Calculated properties

Calculations on TiPt5Sb (P4/mmm) with r2SCAN meta-GGA yield a plasma frequency of 3.22 eV, a root-mean-square Fermi velocity of 2.95 ×10⁵ m/s, a product of resistivity and mean free path of 16.2 ×10⁻¹⁶ Ω m², a smallest principal plasma frequency of 3.16 eV, a Drude plasma energy (maximum over directions) of 3.24 eV and a ρλ along the most favorable axis of 16.1 ×10⁻¹⁶ Ω m².